Computed values

With r2SCAN, we obtain for MgVO(AsO₄) in P2₁2₁2₁, orthorhombic (for T = 300 K) a median mean free path of heat-carrying phonons of 3.9 nm, a median velocity of the phonons responsible for heat conduction of 2.1 km/s and a median lifetime of heat-carrying phonons of 2.0 ps. Calculations on the PrB₆(111) (Pm-3m)/La₂O₃(0001) (P-3m1) interface, fit 2 with r²SCAN+rVV10 (remark: this method failed a lab check: work of separation) yield a work of separation W_sep of 0.948 J m⁻². With r2SCAN, we obtain for the barium zinc antimonide BaZn₂Sb₂ in P4/nmm, tetragonal (remark: doubtful) a density of states within about 0.2 eV of the Fermi energy of 0.321 states/eV per atom. Calculations on Cd3AsCl3 in Pnma with r²SCAN+rVV10 yield a B/G ratio of 3.41, a longitudinal elastic wave velocity (vl) of 3.32 km/s, a shear wave velocity of 1.52 km/s, a Debye velocity of 1.72 km/s, a Debye temp. of 171 K and a theoretical minimum κL of 0.40 W/mK. With r2SCAN, we obtain for Hg3Ga2S6 in P21 a mass per unit volume of 5.94 g/cm³ and an E_compound − E_competing phases of 27 meV/atom. With r2SCAN, we obtain for an Al/ZnO(000-1) stack an energy per unit interface area of -6.06 J m⁻². With PBEsol + SOC, we obtain for the indium telluride In₂Te in P-3m1, trigonal a ρa(300 K) of 30 μΩ·cm and a ρ (I ∥ c) at room temperature of 23 μΩ·cm. Calculations on the (001) surface plane of CePO₄ (cerous phosphate) in P2₁/c, monoclinic (terminated by O over 2 O, from the bulk band edges) with r²SCAN+U yield a surface electron affinity of 3.50 eV.